{"compound": "C10H22Cl4N2Pt", "space_group": "P2_1/c, #14", "method": "r2SCAN+rVV10 shifted to the HSE06 gap", "refractive index at long wavelengths": 1.74, "electronic permittivity": 3.01, "refractive index at 589 nm": 1.76, "birefringence at long wavelengths": 0.075, "birefringence at 589 nm": 0.083, "Abbe number": 43}
{"compound": "D024 HfPt3", "space_group": "P63/mmc", "method": "DFT (r2SCAN)", "mean on site force constant (Hf) [N/m]": 166, "mean on site force constant (Pt) [N/m]": 180}